[EAM (force field)] orthorhombic CuFePd₃ in Cmcm: volume of the conventional unit cell = 273.5 Å³, number of atoms in the cell = 20, volume per atom = 13.67 Å³